HSE06 predicts that a neutral N_i center in monoclinic In2Ga2AlN5 (indium gallium aluminum nitride) (Cm) (periodic cell with 30 atoms) has a computed E_gap (HOMO-LUMO) of 0.597 eV, a M_tot per cell of 1 Bohr magnetons and a largest local magnetic moment (spin contribution) of 0.272 Bohr magnetons. DSH predicts that a Ni_C center in cubic C (Fd-3m) (1 out of 54) has a computed E_gap (HOMO-LUMO) of 0.000 eV.